DFT results

When trigonal CrAlCu$_2$O$_4$ (No. 164) (at T = 300 K) is calculated with r2SCAN+U, the 50% thermal conductivity accumulation frequency is 117 1/cm and the 90% thermal conductivity accumulation frequency is 288 1/cm.
When C12H13NO2 (P21) is calculated with r2SCAN+rVV10, the hole effective mass at 21° from [101] is 6.3 m_0, the hole mass along the b-axis is 8.6 m_0 and the hole effective mass at 2° from [10$\bar{1}$] is 8.8 m_0.
When monoclinic Al$_2$MnSe$_2$S$_2$ (No. 5) is calculated with DFT-r2SCAN, the hole mass 19° off the c-axis is 2.7 m_0, the hole mass along the b-axis is 3.5 m_0 and the hole effective mass at 19° from the normal to the bc plane is 5.2 m_0.
When rhombohedral ReCd$_3$Na$_3$O$_8$ (No. 166) is calculated with DFT-r2SCAN, the hole effective mass in the ab plane is 0.84 m_0 and the effective mass of holes in the c direction is 17 m_0.
We ran r2SCAN with HSE06 band edges on Pm on Zr's site in Zr(PO4)F (C2/c) (remark: further charges may be stable) and found that its emission linewidth at room temperature for electron capture by the 0 charge state is 0.85 eV.
When CsLuFeS3 (Cmcm) is calculated with r2SCAN+rVV10, the valence-band separation E$_{v1}$ − E$_{v2}$ within the VBM spin channel is 0.52 eV.
When tetragonal Zn$_{12}$Sm (No. 139) is calculated with DFT-r2SCAN, the one-dimensional rms displacement of Sm atoms at 298 K is 0.072 Å and the one-dimensional rms displacement of Zn atoms at 298 K is 0.103 Å.
We ran r2SCAN+rVV10 on Ca2MnTe3 (Cmcm) and found that its single-crystal elastic constant C11 is 75.0 GPa, its single-crystal elastic constant C12 is 25.6 GPa, its single-crystal elastic constant C13 is 15.1 GPa, its single-crystal elastic constant C22 is 59.0 GPa, its single-crystal elastic constant C23 is 17.0 GPa and its single-crystal elastic constant C33 is 43.0 GPa.
When the (11$\bar{2}$0) face of wurtzite AgBr (No. 186) is calculated with DFT-r2SCAN, the surface energy γ is 0.10 J/m2.
We ran DFT-r2SCAN on DyHg3 (P63/mmc) (remark: metallic, and in good metals electrons carry most of the heat) and found that its bulk/shear modulus ratio is 3.73, its v$_l$ is 2.66 km/s, its S-wave velocity V$_S$ is 1.18 km/s, its Debye velocity is 1.33 km/s, its Debye temp. is 139 K and its minimum lattice thermal conductivity is 0.34 W m⁻¹ K⁻¹.
When hexagonal Sn$_3$La$_3$Ca$_2$ (No. 193) is calculated with DFT-r2SCAN, the average partial charge on calcium by Bader partitioning is 1.32 e, the average partial charge on lanthanum by Bader partitioning is 1.26 e and the average partial charge on tin by Bader partitioning is -2.14 e.
We ran rSCAN on tetragonal ZrVCN (No. 109) (remark: doubtful: it includes the strain energy of another functional's geometry) and found that its heat of formation is -1.08 eV atom⁻¹.
We ran r2SCAN+rVV10 on MgCdTe2 (P3m1) and found that its bulk/shear modulus ratio is 3.14, its v$_l$ is 3.46 km/s, its S-wave velocity V$_S$ is 1.64 km/s, its Debye velocity is 1.84 km/s, its Debye temp. is 169 K and its minimum lattice thermal conductivity is 0.36 W m⁻¹ K⁻¹.
When orthorhombic Ag$_2$NaBr$_2$Cl (No. 36) is calculated with r2SCAN+rVV10, the principal EFG component V$_{zz}$ at the Br site is -10.1 ×10²¹ V/m², the EFG asymmetry parameter η at the Br site is 0.29, the size of the Br NMR quadrupolar coupling C$_Q$ is 75.4 MHz, the highest Br NQR frequency is 38.2 MHz, the principal EFG component V$_{zz}$ at the Cl site is 4.46 ×10²¹ V/m² and the EFG asymmetry parameter η at the Cl site is 0.96.
We ran r2SCAN+U on orthorhombic Mn$_2$HPO$_3$F$_2$ (No. 62) (at T = 600 K) and found that its lattice contribution to the thermal conductivity along a within one grain of size 100 nm is 1.7 W m⁻¹ K⁻¹, its phonon thermal conductivity in the b direction inside one 100 nm grain is 1.9 W m⁻¹ K⁻¹ and its κ$_L$ ∥ c (within one 100 nm grain) is 1.6 W m⁻¹ K⁻¹.
When monoclinic SrGeV$_2$O$_8$ (No. 12) is calculated with DFT-r2SCAN, the bulk/shear modulus ratio is 1.64, the v$_l$ is 5.55 km/s, the S-wave velocity V$_S$ is 3.22 km/s, the Debye velocity is 3.57 km/s, the Debye temp. is 444 K and the minimum lattice thermal conductivity is 1.2 W m⁻¹ K⁻¹.